Calculated properties

titanium orthosilicate [Cmmm] by GGA-PBEsol => calculated electronic band gap 1.1 eV